| crystal | space group | theory | r2SCAN Fermi-surface spread of the superconducting gap Δ_k, including any spin-orbit correction [%] | defect-free London length λ_L calculated with r2SCAN, including the spin-orbit correction if any [nm] | ξ_0 (clean limit, r2SCAN + any SOC correction) [nm] | electron–phonon coupling constant times mean square phonon energy (r2SCAN, including any spin–orbit correction) [meV²] | r2SCAN logarithmically averaged phonon energy ħω_log, with the spin-orbit coupling correction if any [meV] | thermodynamic critical field μ₀H_c(T = 0 K) [mT] |
|---|---|---|---|---|---|---|---|---|
| Ti3InC4 | Pm-3m | r2SCAN | 86 | 52 | 501 | 737 | 29.2 | 10 |